Simulation summary

According to DFT-r2SCAN, the (111) surface of L12 CoNi<sub>3</sub> (remark: on (111), next to Co and Ni) has a r2SCAN dissociative adsorption energy of H<sub>2</sub>S (adjacent fragments) of -1.63 eV.

At the M06-HF level, In<sub>5</sub>GaP<sub>4</sub>Sb<sub>2</sub> (Pmm2, orthorhombic) (ε<sub>biax</sub> = -1.6% in the (010) plane) shows a computed lowest direct band-gap energy E<sub>dir</sub> of 5.055 eV.

According to DFT-r2SCAN, K<sub>3</sub>PrPm<sub>2</sub>O<sub>6</sub> (C2/m, monoclinic) has an electron effective mass along a direction 10° from [101] of 0.70 m_e and a conduction-band effective mass normal to that direction of 0.71 m_e.

At the PET-OMat-S (machine-learned potential) level, Rh<sub>2</sub>CuAl<sub>3</sub> (Cmmm, orthorhombic) shows a wavenumber of the lowest-lying optical phonon at the Brillouin zone centre (negative if imaginary) of 57.73 cm-1.

At the PBEsol with the coupling to phonons level, LiPd<sub>4</sub>O<sub>5</sub> (P2/m, monoclinic) shows a Sommerfeld constant γ of 6.65 mJ/(mol K²).

According to r2SCAN+rVV10, Ba2In3PaTe6 (C2/m) has a distance to the convex hull of 88 meV/atom, an atomization energy per atom of 3.90 eV/atom, a calculated density of 5.86 g/cm3 and an E<sub>form</sub> (SOC) of -1.043 eV/atom.

At the Meep, on r2SCAN level, hcp Y (P63/mmc) shows a wire-grid polarizer extinction ratio at 248 nm of 14.2 dB and a WGP transmission T (λ = 248 nm) of 39 %.

At the DFT-r2SCAN level, Li4Y3BiS8 (R-3m) shows a shortest Li–S distance of 2.70 Å, a shortest Y–S distance of 2.74 Å and a shortest Bi–S distance of 2.79 Å.